* ThBi2 (P4/nmm): r2SCAN+rVV10 cell volume (6 atoms) 190.4 Å³
* LiBePO4 (R3): r2SCAN meta-GGA cell volume V (hexagonal axes, 126 atoms) 1222 Å³
* rock-salt ScSb (Fm-3m): DFT-LDA conventional cell volume (8 atoms) 189.2 Å³
* Cd3HgS2Te2 (R3m): HSE06 hybrid DFT volume of the unit cell (hexagonal axes) 725.9 Å³, number of atoms in the cell 24
* HfZrS4 (P-3m1): PBE+D3(BJ) unit cell volume 259.8 Å³, number of formula units Z 2, volume per atom 21.65 Å³
* RhPt$_{6}$Cu$_{2}$ (P4$_{2}$/mnm, tetragonal): r2SCAN meta-GGA conventional cell volume 258.7 Å³, number of atoms in the cell 18
* KNa$_{2}$As (Pmmn, orthorhombic): DFT-LDA unit cell volume 218.8 Å³, number of formula units Z 2
* Ba$_{2}$Cu$_{3}$AgO$_{4}$ (C2/m, monoclinic): r2SCAN meta-GGA cell volume V (Z = 2) 340.3 Å³, volume per atom 17.01 Å³
* Cd$_{2}$Zn$_{2}$Te$_{3}$Se (C2, monoclinic): r2SCAN meta-GGA cell volume V 481.0 Å³, number of atoms in the cell 16
* HfAgGe$_{2}$ (P4/nmm, tetragonal): r2SCAN meta-GGA unit cell volume (8 atoms) 141.4 Å³, volume per atom 17.67 Å³
* CuAuO$_{2}$ (R$\bar{3}$m, rhombohedral): HSE06 hybrid DFT cell volume (hexagonal axes, Z = 3) 169.2 Å³
* Sc2GaN3 (I4/mmm): PET-OMat-S (machine-learned potential) volume of the unit cell 132.9 Å³, number of atoms in the cell 12